Q: What does PET-OMAD-S (machine-learned potential) give for Al2B3P5 [Imm2]?
A: The unit-cell volume (20 atoms) is 291.5 Å³.